| compound | symmetry | functional | result | experiment |
|---|---|---|---|---|
| ReAlSi (rhenium aluminum silicide) | P4/nmm, no. 129 | DFT (r2SCAN) | m_h* (ab plane) 0.25 mₑ | - |
| 15R-SiC | R3m | DFT (r2SCAN) | m_h* (ab plane) 1.1 mₑ; hole effective mass along [001] 1.4 mₑ | SiC (4H, P63mc): hole mass 0.66 m_e (in the basal plane, uppermost valence band, optically detected cyclotron resonance), hole mass 1.75 m_e (along c) |
| ZnScAlS4 (zinc scandium aluminum sulfide) | Imma, no. 74 | DFT (r2SCAN) | hole effective mass along a 0.30 mₑ; hole effective mass along [001] 0.96 mₑ; hole eff. mass (b direction) 2.7 mₑ | - |
| ZnGaAlTe4 (zinc gallium aluminum telluride) | I-4, no. 82 | r²SCAN+rVV10 | m_h* (ab plane) 0.50 mₑ; hole effective mass along [001] 0.60 mₑ | - |
| BaZnCrF7 | P21/c | r²SCAN+U | m_h* (⊥ ab plane) 33 mₑ | - |
| calcium thiosilicate | P21/m, no. 11 | DFT (r2SCAN) | hole eff. mass (b direction) 0.45 mₑ; effective mass of holes at an angle of 4° to [101] 1.7 mₑ; effective mass of holes at an angle of 15° to [10−1] 4.6 mₑ | - |
| Dy2Hf2Mo7O28 (dysprosium hafnium molybdenum oxide) | C2/c, no. 15 | DFT (r2SCAN) | hole mass 3° off the c-axis 5.7 mₑ; hole effective mass m_h* at 3° from the (100) normal 45 mₑ | - |
| MnGa2PuO8 (manganese gallium plutonium oxide) | Cmmm, no. 65 | DFT (r2SCAN) | hole effective mass along [001] 1.1 mₑ; hole eff. mass (b direction) 1.9 mₑ; hole effective mass along a 7.8 mₑ | - |
| Rb3USn2S6 (rubidium uranium tin sulfide) | C2/m, no. 12 | r²SCAN+rVV10 | hole effective mass along a 0.63 mₑ; hole eff. mass (b direction) 0.68 mₑ | - |
| C26H34N2O4 | P1 | r²SCAN+rVV10 | valence-band hole effective mass at an angle of 11° to a 20 mₑ; effective mass of holes at an angle of 14° to [011] 25 mₑ | - |
| dibarium trisilicate | P21/c, no. 14 | DFT (r2SCAN) | hole eff. mass (b direction) 38 mₑ; hole effective mass m_h* at 34° from the (100) normal 43 mₑ | - |
| Ca3SbP | C2/m, no. 12 | r²SCAN+rVV10 | hole effective mass perpendicular to the bc plane 0.19 mₑ; hole effective mass along [001] 0.59 mₑ; hole eff. mass (b direction) 0.80 mₑ | - |